- Cs2Te3 [Cmc21]: PBEsol unit-cell volume (20 atoms) 851.9 Å³
- LaPdAu2 [R3m]: r²SCAN unit-cell volume (hexagonal axes) 267.2 Å³, number of atoms in the cell 12
- Ga<sub>4</sub>LaSr [I-4m2, tetragonal]: vdW-DF2 unit-cell volume 326.6 Å³, number of formula units Z 2
- V<sub>3</sub>Se<sub>2</sub>S<sub>2</sub> [Cm, monoclinic]: PBEsol unit-cell volume (14 atoms) 221.4 Å³, volume per atom 15.81 Å³